{"formula": "B2CSe", "sg": "I-42d", "xc": "r²SCAN", "lowest optical phonon at the zone centre (negative if imaginary) [cm⁻¹]": 248.5, "mean lattice thermal conductivity at 300 K [W/(m K)]": 66.14, "lattice thermal conductivity across the c axis at 300 K [W/(m K)]": 62.36, "lattice thermal conductivity along the c axis at 300 K [W/(m K)]": 73.69, "mean lattice thermal conductivity at 300 K with a single isotope of each element [W/(m K)]": 76.24}
{"formula": "CuAg3Cl4", "sg": "I-42m", "case": "(100) in-plane biaxial strain of +3.6%, no out-of-plane cell relaxation", "xc": "GFN1-xTB (tight binding)", "lowest optical phonon at the zone centre (negative if imaginary) [cm⁻¹]": 54.80}
{"formula": "Cd2Ge2P3Sb", "sg": "C2", "xc": "PET-OMat-S+D3(BJ) (machine-learned potential)", "lowest optical phonon at the zone centre (negative if imaginary) [cm⁻¹]": 53.29}
{"formula": "RbCu3SSe", "sg": "P3m1", "xc": "HSE06", "lowest optical phonon at the zone centre (negative if imaginary) [cm⁻¹]": 57.13}
{"formula": "Ag2BaSiS4", "sg": "I222", "xc": "r²SCAN", "lowest optical phonon at the zone centre (negative if imaginary) [cm⁻¹]": 31.95, "mean electronic relative permittivity": 5.622, "long-wavelength refractive index (mean over directions)": 2.371}
{"formula": "ZnGa2SiN4", "sg": "Pmm2", "xc": "PBEsol", "lowest optical phonon at the zone centre (negative if imaginary) [cm⁻¹]": 135.7, "mean lattice thermal conductivity at 300 K [W/(m K)]": 52.77, "mean lattice thermal conductivity at 300 K with a single isotope of each element [W/(m K)]": 56.49}
{"formula": "Y3AsBi2", "sg": "P-3m1", "xc": "HSE06", "lowest optical phonon at the zone centre (negative if imaginary) [cm⁻¹]": 71.45}
{"formula": "Pb2Zn4Se4TeS", "sg": "Cm", "xc": "r²SCAN", "lowest optical phonon at the zone centre (negative if imaginary) [cm⁻¹]": 24.41}
{"formula": "Ag2Na4PSb", "sg": "Amm2", "xc": "r²SCAN", "lowest optical phonon at the zone centre (negative if imaginary) [cm⁻¹]": 59.37}
{"formula": "Zr3SnSTe7", "sg": "P3m1", "case": "(0001) plane strained biaxially by -2.4%", "xc": "rVV10", "lowest optical phonon at the zone centre (negative if imaginary) [cm⁻¹]": 12.74}